Crystal; Symmetry; Theory; Remark; Result
monoclinic Sb₂FeAlO₆; C2/m, monoclinic; PW91; doubtful; cell volume (Z = 2) 234.5 Å³
orthorhombic Cu₄Te₃Se; Pmn2₁, orthorhombic; r2SCAN; -; "cell volume 376.5 Å³; number of formula units Z 2"
Li2VNbO6; R-3; PBE; -; cell volume (hexagonal axes, Z = 3) 302.7 Å³
tetragonal MgYSn₂; P4/mmm, tetragonal; r2SCAN; -; cell volume (4 atoms) 98.62 Å³
In5C3N; P63mc; r2SCAN; -; "cell volume 301.7 Å³; number of atoms in the cell 18"
orthorhombic Bi₂O₂S; Pnnm, orthorhombic; HSE06; -; "cell volume 178.4 Å³; number of atoms in the cell 10"
orthorhombic BaRhSn₄; Cmcm, orthorhombic; r2SCAN; -; "cell volume 625.9 Å³; number of atoms in the cell 24"
RbTiCl3; Cmcm; r²SCAN+U+rVV10; -; cell volume (Z = 4) 523.4 Å³
orthorhombic KBaCu₂Ti₂S₆; Amm2, orthorhombic; r2SCAN; -; "cell volume 483.4 Å³; number of atoms in the cell 24"
orthorhombic Hg₅S₄Se; Imm2, orthorhombic; Stillinger-Weber (force field); -; "cell volume 513.7 Å³; number of formula units Z 2; volume per atom 25.68 Å³"
tetragonal LiInTa₂N₄; I4̄m2, tetragonal; PBEsol; -; cell volume (Z = 2) 168.8 Å³
orthorhombic In₃Al₃P₃Sb₂As; Pmm2, orthorhombic; r2SCAN; -; "cell volume (12 atoms) 312.9 Å³; volume per atom 26.07 Å³"
monoclinic HfF₄; P2/c, monoclinic; rev-vdW-DF2; -; "cell volume 118.4 Å³; number of formula units Z 2"
hexagonal Pr₂O₃; -; MACE-MPA-0 (a learned potential that was trained on PBE), at its own relaxed structure and not DFT's; -; cell volume (Z = 1) 80.25 Å³
Tm2S3; C2/m; r2SCAN; -; "cell volume 1194 Å³; number of formula units Z 8"
NaZn13-type BaCu₁₃; -; r2SCAN; -; cell volume (112 atoms) 1562 Å³
tetragonal RbSrBi; P4/nmm, tetragonal; r²SCAN+rVV10; -; cell volume (Z = 2) 281.5 Å³
cubic PaCo₅; F4̄3m, cubic; r2SCAN; -; "cell volume 320.6 Å³; number of formula units Z 4"
rhombohedral PbSnTe₂; R3m, rhombohedral; PBEsol; -; cell volume (hexagonal axes, Z = 3) 395.4 Å³
monoclinic NaHP₂O₆; Cc, monoclinic; r2SCAN; -; cell volume (Z = 4) 524.4 Å³
monoclinic KNaSc₂Cl₈; P2/m, monoclinic; r²SCAN+rVV10; -; "cell volume 313.8 Å³; number of formula units Z 1"
tetragonal In₂Al₂AsP₃; P4̄m2, tetragonal; PET-OMAD-S (machine-learned potential); -; cell volume (8 atoms) 187.4 Å³
trigonal MgLaNi₂Sb₂; P3̄m1, trigonal; SevenNet-0 (machine-learned potential); -; "cell volume 123.7 Å³; number of atoms in the cell 6"
cubic AlHfIr₂; Fm3̄m, cubic; AM05+SOC; -; "cell volume (Z = 4) 246.0 Å³; volume per atom 15.38 Å³"